Computed values

Task: estimate the r2SCAN+rVV10 with HSE06 band edges result for a vertical GeBi₂Te₄/GaS heterostructure of monolayers.
Answer: conduction band offset ΔEc (positive if lower in the bottom layer) -1.19 eV

Q: What does r2SCAN+rVV10 with HSE06 band edges give for a vertical YOBr/SnS₂ heterostructure of monolayers?
A: The conduction band offset ΔEc (positive if lower in the bottom layer) is 2.79 eV.